First-principles data

Formula, Space group, Theory, Conventional cell volume (Z = 2) [Å³]
C3H3BrN2O3, P21/m, HSE06+D3, 293.8
orthorhombic Ag2CuBi, Pmm2, DFT (PBE), 158.8